DFT results

KMnCl₄ [C2/c] / r2SCAN+U+rVV10 / hull distance 52 meV atom⁻¹ / calculated density 2.29 g cm⁻³
SrUO2(SeO3)2 [P-1] / r²SCAN / principal component of the electric field gradient at the strontium site -5.31 ×10²¹ V/m² / quadrupole asymmetry parameter for strontium 0.98 / magnitude of CQ(Sr) 39.2 MHz / position of the highest-frequency peak in the strontium NQR spectrum 5.99 MHz / principal component of the electric field gradient at the uranium site 86.5 ×10²¹ V/m² / quadrupole asymmetry parameter for uranium 0.23
Mg₆Zn₂Al [Immm] / r²SCAN / ρλ product along the least favorable axis 16.2 ×10⁻¹⁶ Ω m²
Y₃SbAs₂ [P-3m1] / r2SCAN+rVV10 / Y 4d partial density of states at the Fermi level per eV per Y atom 0.13 / Sb 5s partial density of states at the Fermi level per eV per Sb atom 0.00 / Sb 5p partial density of states at the Fermi level per eV per Sb atom 0.16 / As 4s partial density of states at the Fermi level per eV per As atom 0.00 / As 4p partial density of states at the Fermi level per eV per As atom 0.064
(10-17) ThUC₂ surface [R-3m] / r²SCAN / E_surf 1.5 J m-2
Na₂BaSrB₂O₆ [Cm], biaxially strained by -1% in the (100) plane / HSE06+BSE / binding energy of the lowest Q = 0 exciton 0.783 eV / n at 589 nm including e–h interaction 1.811
L10 NiPt [P4/mmm] / r²SCAN / slope of ln(magnetic moment) vs. ln(volume) 0.95 / bulk modulus −V(∂P/∂V) 232 GPa
RbLiAg2Br4 [I222] / r2SCAN+rVV10 / atomic volume 28 Å3/atom
half-Heusler MgAuSn [F-43m] / PBEsol + spin-orbit coupling / TCR at 300 K 0.35 % per K / ρ(77 K) 1.5 micro-ohm cm / electrical resistivity ρ at 300 K of a 8 nm wire oriented along the most favourable of the three axes 21 micro-ohm cm / 300 K current-weighted mean free path of conduction electrons 16 nm / Drude relaxation time at 300 K 15 fs / electronic heat conductivity λe at 300 K by the Wiedemann–Franz–Lorenz law 87 W m-1 K-1
stibiocolumbite (NbSbO₄) / r2SCANh / calculated lowest direct bandgap 3.80 eV / calculated E_gap with SO coupling 3.68 eV / calculated density 5.70 g cm⁻³ / decomposition energy (negative if stable) -29 meV atom⁻¹; vs expt.: band gap = 3.12 eV (powder), band gap = 3.1 eV (powder), density = 5.728 g/cm³ (stibiocolumbite, calculated from X-ray cell)
CdBeSe2 [Pna21], at 300 K / r²SCAN / phonon thermal conductivity 6.6 W m-1 K-1 / isotopically pure lattice thermal conductivity 6.8 W m-1 K-1 / lattice thermal conductivity at a grain size of 100 nm 2.6 W m-1 K-1 / thermal diffusivity α (lattice only) 4.0 mm²/s / constant-volume heat capacity 1.66 MJ/(m³ K) / anharmonic linewidth/frequency (heat-capacity-weighted, %) 0.95
HgAs₂ [P-3m1] / r2SCAN+rVV10 / hull distance 37 meV atom⁻¹ / cohesive energy 2.25 eV per atom / calculated density 7.22 g cm⁻³ / formation energy per atom including spin-orbit coupling 0.061 eV per atom